Simulation summary

NaCrTiS4 (Cm) (at 10 GPa) was studied in DFT (r2SCAN), where its largest on-site spin moment equals 2.693 μ_B. rhombohedral SrFeBi2O6 (R3) was studied in hybrid DFT (HSE06), where its largest on-site spin moment equals 4.179 μ_B.